Simulation summary

According to HSE06, Co<sub>4</sub>Pt<sub>5</sub>Cu [P4/mmm] (remark: another spin order may be lower) has a magnetic moment per formula unit of 10.20 μB.
At the r2SCAN level, NiFe<sub>2</sub>GaTe<sub>2</sub> [P6<sub>3</sub>/mmc] shows a net magnetic moment of 0.00 μB per formula unit.